DFT results

According to r2SCAN meta-GGA, Ca2InSi (calcium indium silicide) in Amm2 has a cell volume V (8 atoms) of 219.8 Å³.